Sc₄Sb₂AsSe [#10] | r2SCAN | cell volume (Z = 1): 182.8 Å³ | volume per atom: 22.85 Å³
Cd₂SnGeO₆ [#146] | PBEsol | volume of the unit cell (hexagonal axes): 342.2 Å³ | number of atoms in the cell: 30
SrIn₂Se₄ [#66] | r2SCAN | conventional cell volume: 834.7 Å³ | number of formula units Z: 4 | volume per atom: 29.81 Å³
Sr₄Bi₃ [#220] | r2SCAN | cell volume: 1052 Å³ | number of atoms in the cell: 28
TaCuAl [#107] | r2SCAN | unit cell volume (Z = 2): 87.60 Å³ | volume per atom: 14.60 Å³
rutile-type copper difluoride [#136] | r2SCAN | unit cell volume (Z = 2): 72.54 Å³
YMn₂CmO₃Se₂ [#21] | r2SCAN | cell volume V (36 atoms): 622.8 Å³
Ba₂IrO₆ [#225] | r²SCAN+SOC | unit cell volume (Z = 4): 546.1 Å³